Computed values

formula  space group  theory  remark  result
tetragonal ZrOS  -  HSE06 with spin–orbit coupling  -  undoped carriers of each sign (900 K) 2e+15 per cm³
Cu₃SbS₃  P2₁2₁2₁  r2SCAN with spin–orbit coupling  The undoped crystal's own electrons and holes change the coefficient by 10 μV/K or more up to 10¹⁸ per cm³ at 900 K, and the second set's often at heavier doping and lower temperature too. Those values hang on the gap, and on giving electrons and holes the same relaxation time. r2SCAN usually makes a gap too narrow. HSE06 gives these bands a gap of 1.93 eV  undoped carriers of each sign (600 K) 3.1e+15 per cm³; undoped carriers of each sign (900 K) 3e+17 per cm³
CdSnSbP  Cc  HSE06 with spin–orbit coupling  -  undoped carriers of each sign (300 K) 2.3e+13 per cm³; undoped carriers of each sign (600 K) 2e+16 per cm³; undoped carriers of each sign (900 K) 2.9e+17 per cm³
Ba₂Ca₂BiSbS  I4mm  r2SCAN with spin–orbit coupling  The undoped crystal's own electrons and holes change the coefficient by 10 μV/K or more up to 10¹⁸ per cm³ at 600 K and up to 10¹⁹ at 900 K, and the second set's often at heavier doping and lower temperature too. Those values hang on the gap, and on giving electrons and holes the same relaxation time. r2SCAN usually makes a gap too narrow. HSE06 gives these bands a gap of 0.56 eV  undoped carriers of each sign (300 K) 1.7e+15 per cm³; undoped carriers of each sign (600 K) 3.6e+17 per cm³; undoped carriers of each sign (900 K) 3e+18 per cm³
cubic K₂Sn₂O₃  -  r2SCAN with spin–orbit coupling  -  undoped carriers of each sign (900 K) 7.7e+15 per cm³
kermesite (Sb₂OS₂)  P1̄  HSE06 with spin–orbit coupling  -  undoped carriers of each sign (900 K) 1.3e+15 per cm³
epsilon-Ag₂V₄O₁₁  C2/m  r2SCAN with spin–orbit coupling  The undoped crystal's own electrons and holes change the coefficient by 10 μV/K or more up to 10¹⁸ per cm³ at 600 K and up to 10²⁰ at 900 K, and the second set's often at heavier doping and lower temperature too. Those values, of which some even have their sign reversed, hang on the gap, and on giving electrons and holes the same relaxation time. r2SCAN usually makes a gap too narrow. HSE06 gives these bands a gap of 1.87 eV  undoped carriers of each sign (600 K) 3.6e+17 per cm³; undoped carriers of each sign (900 K) 8.1e+18 per cm³
Sb₂S₃  P2₁/c  r2SCAN with spin–orbit coupling  -  undoped carriers of each sign (900 K) 5e+15 per cm³